DFT results

At the r²SCAN level, SnInCo in No. 216 shows an ε″ (interband, 0.5 eV) of 98, an ε″ (interband, 0.75 eV) of 36, an ε″ (interband, 1 eV) of 28, an ε″ (interband, 1.25 eV) of 30, an ε″ (interband, 1.5 eV) of 25 and an ε″ (interband, 2 eV) of 18.
According to r²SCAN, CeTe2O6 in No. 14 has a formation energy relative to the convex hull of 0.0 meV atom⁻¹, a cohesive energy of 4.79 eV/atom, a calculated density of 5.86 g/cc and a formation energy with SOC of -1.936 eV/atom.
At the HSE06 level, the complex formed by hafnium at the silicon position and aluminum at the silicon position (Hf(Si)–Al(Si)) in β-trisilicon tetranitride (remark: some electrons of Al_Si–Hf_Si(-2) may be the host's own) shows a binding energy of the complex (Al(Si)^- + Hf(Si)^- -> (Al(Si)-Hf(Si))^2-, energy released on pairing) of -0.53 eV.
At the rVV10 level, C7H3F2Sb in P21/m shows an E_form of -0.18 eV/atom.